Simulation summary

Ca–AlGaAs₂(001) interface | DFT-r2SCAN | specific interfacial energy: -2.74 J m-2